DFT results

Within HSE06, Sr<sub>2</sub>CuO<sub>2</sub>Cl<sub>2</sub> (SCOC) [I4/mmm, no. 139] is found to have a formation energy from the elements of -2.21 eV per atom.
Nb<sub>9</sub>Pt<sub>4</sub>Ge [I4/mcm, no. 140] was studied in r2SCAN, where its N(E<sub>F</sub>) equals 0.79 per eV per atom.
Within r2SCAN+rVV10, VS3 [P21/m] is found to have a V<sub>zz</sub>(V) of 7.65 ×10²¹ V/m², a η of the EFG at V of 0.01, a magnitude of C<sub>Q</sub>(V) of 9.62 MHz and a highest ν<sub>NQR</sub>(V) of 2.06 MHz.
Within r2SCAN, TiVGeN [P-3m1, no. 164] is found to have a V<sub>zz</sub>(Ti) of 0.73 ×10²¹ V/m², a η of the EFG at Ti of 0.00, a magnitude of C<sub>Q</sub>(Ti) of 4.36 MHz, a highest ν<sub>NQR</sub>(Ti) of 0.934 MHz, a V<sub>zz</sub>(V) of -0.33 ×10²¹ V/m² and a η of the EFG at V of 0.00.
Within r2SCAN, La3GaOS5 [Pnma] is found to have a root-mean-square displacement of oxygen atoms along a at 298 K of 0.090 Å, an rms displacement of O along the b axis at 298 K of 0.082 Å, a square root of the c-axis mean-square displacement (MSD) of O at 298 K of 0.089 Å, a root-mean-square displacement of sulfur atoms along a at 298 K of 0.093 Å, an rms displacement of S along the b axis at 298 K of 0.091 Å and a square root of the c-axis mean-square displacement (MSD) of S at 298 K of 0.094 Å.
the CsGaBiH(11-20) surface [P3m1, no. 156] (6.8-Å-thick slab) was studied in HSE06, where its theoretical bandgap equals 1.66 eV.
Within r2SCAN, Ca<sub>2</sub>NiPt<sub>4</sub>Ga<sub>3</sub> [P-4m2, no. 115] is found to have a Drude plasma energy ħΩ_p of 3.48 eV, a r.m.s. Fermi speed of 4.11 ×10⁵ m/s, a ρλ of 17.9 ×10⁻¹⁶ Ω m², a ħω_p,min of 2.85 eV, a ħω_p (max) of 3.76 eV and a ρ × λ (best axis) of 16.0 ×10⁻¹⁶ Ω m².
In experiments on NiF2 (P42/mnm), the bulk modulus is 120.71 GPa (rutile, 300 K, adiabatic, Hill average from single-crystal elastic constants, ultrasonic pulse). rutile NiF2 [P42/mnm] was studied in r2SCAN+U, where its slope of E<sub>g</sub> versus pressure equals 3.8 meV/GPa, its theoretical band-gap deformation potential dE_g/d ln V equals -0.47 eV, its theoretical volume deformation potential of the minimum direct band gap equals -0.47 eV, its d ln M/d ln V equals 0.05 and its bulk modulus B equals 125 GPa.
SrIrTeO<sub>6</sub> [P-31c, no. 163] was studied in r2SCAN, where its V<sub>zz</sub>(Sr) equals -5.33 ×10²¹ V/m², its η of the EFG at Sr equals 0.41, its magnitude of C<sub>Q</sub>(Sr) equals 39.3 MHz, its highest ν<sub>NQR</sub>(Sr) equals 6.46 MHz, its V<sub>zz</sub>(Te) equals 9.95 ×10²¹ V/m² and its η of the EFG at Te equals 0.08.
Within r2SCAN+rVV10, Bi<sub>2</sub>InS<sub>4</sub>Cl [C2/m, no. 12] is found to have a magnitude of C<sub>Q</sub>(In) of 90.7 MHz, a highest ν<sub>NQR</sub>(In) of 14.5 MHz, a V<sub>zz</sub>(Cl) of -7.93 ×10²¹ V/m², a η of the EFG at Cl of 0.56, a magnitude of C<sub>Q</sub>(Cl) of 15.7 MHz and a highest ν<sub>NQR</sub>(Cl) of 8.23 MHz.
Within MACE-MPA-0 (machine-learned potential), a neutral Sr vacancy (VSr) in SrPO<sub>3</sub>F (strontium monofluorophosphate) [P2<sub>1</sub>/c, no. 14] (24-atom supercell, elemental reference states) is found to have a defect formation enthalpy ΔH<sub>f</sub> of 10.15 eV.
Within r2SCAN, InAl4AsSb4 [R3m] (+1.5% uniaxial strain along [11-20], other dimensions held) is found to have an average nearest-neighbor distance of 2.636 Å, a minimum distance from Sb to its nearest neighbors of 2.662 Å and a longest Sb bond length in the first coordination shell of 2.828 Å.
Within r2SCAN, Ca<sub>3</sub>MgAg<sub>4</sub> [P4/mmm, no. 123] is found to have an imaginary part of the interband dielectric function at 0.5 eV of 85, an imaginary part of the interband dielectric function at 0.75 eV of 37, an imaginary part of the interband dielectric function at 1 eV of 19, an imaginary part of the interband dielectric function at 1.25 eV of 16, an imaginary part of the interband dielectric function at 1.5 eV of 12 and an imaginary part of the interband dielectric function at 2 eV of 5.9.
Within r2SCAN with HSE06 band edges, F on O's site in Ga4SiO8 [C2/m] (site 4i at 0.15 0 0.21, in the growth that favours it most) is found to have a formation energy E<sub>f</sub> of the defect with charge +1 for a Fermi level at the top of the valence band of -2.69 eV and a formation energy E<sub>f</sub> of the defect with charge 0 for a Fermi level at the top of the valence band of 1.87 eV.
Within r2SCAN, the NbNiGe<sub>2</sub>(102) surface [P4/nmm, no. 129] is found to have a work function φ of 4.44 eV.
Within r2SCAN, YCo<sub>2</sub>Zn<sub>5</sub> [Immm, no. 71] is found to have a formation energy from the elements of -0.10 eV per atom.
Within r2SCAN, Li<sub>2</sub>PtO<sub>3</sub> (lithium platinate) [Fddd, no. 70] is found to have a shear modulus of 58 GPa and a modulus of elasticity in tension of 149 GPa.
NiAl(110) on Ta2O5(100) (B-type pentoxide structure) was studied in r2SCAN+rVV10 with HSE06 band edges, where its E<sub>c</sub> − E<sub>F</sub> at the interface equals 0.65 eV.
Within r2SCAN+D3(BJ), the (001) surface of Sr2OPo [P4/nmm] (9.5 Å film) is found to have a surface electron affinity χ of 1.92 eV.
C on the N site (CN) in cubic trihafnium tetranitride (μ<sub>i</sub> fixed by the host's decomposition phases) was studied in r2SCAN with HSE06 band edges, where its defect formation energy E^f for a mid-gap Fermi level equals 3.83 eV.
SnMoS4 [R3m] was studied in r2SCAN+D3(BJ), where its ρ<sub>calc</sub> equals 4.714 g/cm3, its average nearest-neighbor distance equals 2.496 Å, its unit-cell parameter a equals 3.376 Å, its c-axis length equals 36.72 Å and its ⟨d<sub>NN</sub>⟩ (Sn site, 6-fold coordination) equals 2.537 Å.
Within v2-sregTM, Mn on the Fe site (MnFe) in FeB (iron monoboride) [Cmcm, no. 63] (on 1 of 12 sublattice sites) is found to have an electronic density of states near the Fermi level (within about 0.4 eV) of 0.625 states/eV per atom, a degree of spin polarisation around E<sub>F</sub> of -39.46 %, a total spin magnetic moment of the cell of 16.42 μB and a largest local spin magnetic moment μ<sub>spin</sub> of 1.914 μB.
Within GW (G₀W₀@r2SCAN), CaCu<sub>2</sub>O<sub>4</sub> [Pbcm, no. 57] is found to have a theoretical E<sub>g</sub>^dir of 1.99 eV, a quasiparticle renormalization factor Z at the VBM of 0.65, a CBM quasiparticle weight Z of 0.66, a theoretical band-gap energy (incl. SOC) of 1.93 eV and a theoretical min. direct gap (incl. SOC) of 1.99 eV.
BaPdS2 [Cmcm] (-3% biaxial strain in the (001) plane) was studied in optB88-vdW, where its energy relative to the unstrained structure equals 17.23 meV per atom and its mean in-plane stress σ<sub>∥</sub> (positive = tensile) equals -3.748 GPa.
Within MS-PBEl, CrMnFeGa [F-43m, no. 216] is found to have an electronic density of states near the Fermi level (within about 0.4 eV) of 0.575 states/eV per atom.
The (101) surface of LaPt2Si2 [P4/nmm] (ending in half a plane of La over PtSi) was studied in r2SCAN, where its scalar surface stress ½ Tr f (positive if tensile) equals 1.5 N/m.
SbP (antimony monophosphide) [Pnma, no. 62] (temperature: 600, bands: hse06, carriers: electrons, doping: 19) was studied in strained cells' stresses (r2SCAN+rVV10), where its longitudinal modulus used as AMSET input equals 62 GPa.
Within HSE06, NaLiSr<sub>2</sub>H<sub>6</sub> [Fm-3m, no. 225] is found to have a theoretical E<sub>g</sub>^dir of 2.69 eV and a theoretical band-gap energy (incl. SOC) of 2.69 eV.
Co3Ni5 [P2/m] was studied in optB88-vdW, where its electronic density of states near the Fermi level (within about 0.4 eV) equals 1.236 states/eV per atom, its degree of spin polarisation around E<sub>F</sub> equals -65.24 % and its largest local spin magnetic moment μ<sub>spin</sub> equals 1.648 μB.
RbPbRhF<sub>6</sub> [Imma, no. 74] was studied in HSE06, where its theoretical bandgap equals 2.95 eV.
In on the Ge site (InGe) in AgInGeTe<sub>4</sub> [I-4, no. 82] was studied in HSE06, where its acceptor ionization energy (0/-1) equals 0.03 eV and its (0/-1) charge transition level below the CBM equals 1.32 eV.
Ca<sub>2</sub>AuGa<sub>3</sub> [Cm, no. 8] was studied in HSE06, where its lowest optical-branch frequency at the BZ center (negative for an imaginary mode) equals 64.22 cm⁻¹.